formula	symmetry	case	functional	phonon frequency at 50% of cumulative κ_lat (grain size 100 nm) [cm-1]	phonon frequency at 90% of cumulative κ_lat (grain size 100 nm) [cm-1]
CoTeO3	Pnma	at 300 K	r2SCAN+U	70	266